First-principles data

## ordered Mg$_{0.25}$Zn$_{0.75}$O (space group Pm, No. 6)
GGA-PBE results
volume of the conventional unit cell: 98.32 Å³
number of atoms in the cell: 8